Simulation summary

crystal & method & remark & result \\
\hline
P6$_3$mc CdSe(10$\bar{1}$0)/F$\bar{4}$3m InP(111)B heterointerface & r2SCAN+rVV10 with HSE06 band edges & - & valence band step from InP to CdSe -0.309 eV; conduction band step from InP to CdSe -0.233 eV \\
Fm$\bar{3}$m RbCl(100)/P$\bar{3}$m1 SnS$_2$(0001) heterointerface & r2SCAN+rVV10 with HSE06 band edges & - & valence band step from SnS$_2$ to RbCl 0.235 eV; conduction band step from SnS$_2$ to RbCl 4.24 eV \\
Pbam Ca$_2$SnO$_4$(111)/P4$_2$/mnm GeO$_2$(101) heterointerface, coincidence cell 2 & r2SCAN+rVV10 with HSE06 band edges & - & valence band step from GeO$_2$ to Ca$_2$SnO$_4$ -0.0123 eV; conduction band step from GeO$_2$ to Ca$_2$SnO$_4$ 0.713 eV \\
I$\bar{4}$2d AgGaSe$_2$(101)/F$\bar{4}$3m InP(110) heterointerface & r2SCAN+rVV10 with HSE06 band edges & - & valence band step from InP to AgGaSe$_2$ 0.07 eV; conduction band step from InP to AgGaSe$_2$ 0.07 eV \\
P$\bar{3}$m1 SrMg$_2$N$_2$(0001)/P6$_3$/mmc WSe$_2$(0001) heterointerface & r2SCAN+rVV10 with HSE06 band edges & - & valence band step from WSe$_2$ to SrMg$_2$N$_2$ 0.38 eV; conduction band step from WSe$_2$ to SrMg$_2$N$_2$ 1.91 eV \\
I4/mmm Ba2SnO4(001) on C2/m Al2O3(100) & r2SCAN+rVV10 with HSE06 band edges & - & valence band step from Al$_2$O$_3$ to Ba$_2$SnO$_4$ 0.52 eV; conduction band step from Al$_2$O$_3$ to Ba$_2$SnO$_4$ -1.70 eV \\
C2/m AlNbO$_4$(001)/Pnma SrV$_2$O$_6$(100) heterointerface & r2SCAN+rVV10 with HSE06 band edges & - & valence band step from SrV$_2$O$_6$ to AlNbO$_4$ 2.16 eV; conduction band step from SrV$_2$O$_6$ to AlNbO$_4$ 3.07 eV \\
P-4m2 CdZnTe2(001) [zincblende (100)] on C2/m As2Te3(201) & r2SCAN+rVV10 with HSE06 band edges & - & valence band step from As$_2$Te$_3$ to CdZnTe$_2$ 0.28 eV; conduction band step from As$_2$Te$_3$ to CdZnTe$_2$ 1.14 eV \\
R$\bar{3}$m RbDyO$_2$(0001)/I4/mcm SrS$_2$(112) heterointerface & r2SCAN+rVV10 with HSE06 band edges & 4f levels left out & valence band step from SrS$_2$ to RbDyO$_2$ 1.28 eV; conduction band step from SrS$_2$ to RbDyO$_2$ 3.94 eV \\
Pm$\bar{3}$m Mg$_3$NF$_3$(100)/P6$_3$/mmc InSe(0001) heterointerface & r2SCAN+rVV10 with HSE06 band edges & - & valence band step from InSe to Mg$_3$NF$_3$ -0.383 eV; conduction band step from InSe to Mg$_3$NF$_3$ 3.98 eV \\
Ibam Ba$_2$ZnBi$_2$(010)/R$\bar{3}$m BaTiF$_6$(10$\bar{1}$0) heterointerface & r2SCAN+rVV10 with HSE06 band edges & - & valence band step from BaTiF$_6$ to Ba$_2$ZnBi$_2$ 6.57 eV; conduction band step from BaTiF$_6$ to Ba$_2$ZnBi$_2$ -0.04 eV \\
R-3m B6As(10-11) on Fm-3m SrO(100) & r2SCAN+rVV10 with HSE06 band edges & - & valence band step from SrO to B$_6$As -0.70 eV; conduction band step from SrO to B$_6$As -2.09 eV \\
Fm$\bar{3}$m BaO(100)/P2$_1$/c La$_2$Si$_2$O$_7$(011) heterointerface & r2SCAN+rVV10 with HSE06 band edges & - & valence band step from La$_2$Si$_2$O$_7$ to BaO 1.52 eV; conduction band step from La$_2$Si$_2$O$_7$ to BaO -2.20 eV \\
R-3m NaScO2(0001) on Fm-3m K2S(111) & r2SCAN+rVV10 with HSE06 band edges & - & valence band step from K$_2$S to NaScO$_2$ -0.38 eV; conduction band step from K$_2$S to NaScO$_2$ 2.05 eV \\
Cc Cu2SiSe3(010) on P-4m2 InGaSb2(100) [zincblende (110)] & r2SCAN+rVV10 with HSE06 band edges & - & valence band step from InGaSb$_2$ to Cu$_2$SiSe$_3$ -0.62 eV; conduction band step from InGaSb$_2$ to Cu$_2$SiSe$_3$ 0.68 eV \\
Fm-3m Na2O(111) on Fm-3m ThO2(111), fit 2 & r2SCAN+rVV10 with HSE06 band edges & - & valence band step from ThO$_2$ to Na$_2$O 2.33 eV; conduction band step from ThO$_2$ to Na$_2$O -0.112 eV \\
Fd$\bar{3}$m CoCr$_2$O$_4$(110)/F$\bar{4}$3m InAs(110) heterointerface & r2SCAN+rVV10 with HSE06 band edges & - & valence band step from InAs to CoCr$_2$O$_4$ -1.46 eV; conduction band step from InAs to CoCr$_2$O$_4$ 2.10 eV \\
I$\bar{4}$2d CuAlSe$_2$(110)/I$\bar{4}$2d MgSiAs$_2$(110) heterointerface & HSE06 & this method missed its lab check & valence band step from MgSiAs$_2$ to CuAlSe$_2$ -0.14 eV; conduction band step from MgSiAs$_2$ to CuAlSe$_2$ 0.41 eV \\
F$\bar{4}$3m InAs(100)/Pnma MoO$_3$(100) heterointerface & r2SCAN+rVV10 with HSE06 band edges & - & valence band step from MoO$_3$ to InAs 2.94 eV; conduction band step from MoO$_3$ to InAs 0.0270 eV \\
P2$_1$/m V$_2$O$_5$(001)/I4/mmm Ba$_2$PbO$_4$(112) heterointerface & r2SCAN+rVV10 with HSE06 band edges & - & valence band step from Ba$_2$PbO$_4$ to V$_2$O$_5$ -1.80 eV; conduction band step from Ba$_2$PbO$_4$ to V$_2$O$_5$ -1.38 eV \\
Fd$\bar{3}$m ZnGa$_2$O$_4$(110)/F$\bar{4}$3m GaAs(110) heterointerface & r2SCAN+rVV10 with HSE06 band edges & - & valence band step from GaAs to ZnGa$_2$O$_4$ -3.28 eV; conduction band step from GaAs to ZnGa$_2$O$_4$ -0.16 eV \\
Ia$\bar{3}$ Lu$_2$O$_3$(100)/F$\bar{4}$3m GaN(100) heterointerface & r2SCAN+rVV10 with HSE06 band edges & - & valence band step from GaN to Lu$_2$O$_3$ -1.75 eV; conduction band step from GaN to Lu$_2$O$_3$ 0.96 eV \\
I$\bar{4}$2d CuInS$_2$(110)/F$\bar{4}$3m AlP(110) heterointerface & r2SCAN+rVV10 with dielectric-dependent hybrid r2SCAN band edges & - & valence band step from AlP to CuInS$_2$ 0.58 eV \\
F-43m BeTe(110) on F-43m BN(110) & r2SCAN+rVV10 with HSE06 band edges & - & valence band step from BN to BeTe 3.06 eV; conduction band step from BN to BeTe -0.35 eV \\
P-4m2 Ga2AsP(001) [zincblende (100)] on I41/amd In2S3(001) & r2SCAN+rVV10 with HSE06 band edges & - & valence band step from In$_2$S$_3$ to Ga$_2$AsP 0.73 eV; conduction band step from In$_2$S$_3$ to Ga$_2$AsP 0.55 eV \\